DFT results

La6Au2ON (P21/c) was studied in r2SCAN+rVV10, where its electric field gradient (EFG) Vzz at oxygen nuclei equals 0.64 ×10²¹ V/m², its (Vxx − Vyy)/Vzz at the O site equals 0.82, its magnitude of CQ(O) equals 0.398 MHz, its highest ν_NQR(O) equals 0.108 MHz, its electric field gradient (EFG) Vzz at nitrogen nuclei equals -0.46 ×10²¹ V/m² and its (Vxx − Vyy)/Vzz at the N site equals 0.96. CoInTeO6 (P312) (at 300 K) was studied in r2SCAN+U, where its phonon thermal conductivity equals 20 W m⁻¹ K⁻¹, its lattice thermal conductivity κl in the absence of isotopic disorder equals 20 W m⁻¹ K⁻¹, its κL at 100 nm grain size equals 10 W m⁻¹ K⁻¹, its lattice thermal diffusivity equals 7.5 mm²/s, its isochoric heat capacity Cv equals 2.65 MJ/(m³ K) and its heat-capacity-weighted anharmonic linewidth (% of frequency) equals 0.64.